Calculated properties

compound & symmetry & theory & result \\
\hline
HfAuIn & F$\bar{4}$3m & r2SCAN & unit cell volume (Z = 4) 265.8 Å³; volume per atom 22.15 Å³ \\
full-Heusler TiFe$_{2}$Ge & Fm$\bar{3}$m & HSE06 & unit cell volume (16 atoms) 186.6 Å³ \\
rock-salt KI & - & PBE & unit cell volume (8 atoms) 370.2 Å³; volume per atom 46.27 Å³ \\
Nb$_{2}$ZrSeTe$_{5}$ & P3m1 & r2SCAN+D3(BJ) & unit cell volume 242.4 Å³; number of atoms in the cell 9 \\